DFT results

Q: What does DFT-HSE06 give for Cu16Cd7MnSi8S32 in Cm, no. 8 (remark: the magnetic order is undecided)?
A: The magnetic moment is 5.00 μB/formula unit.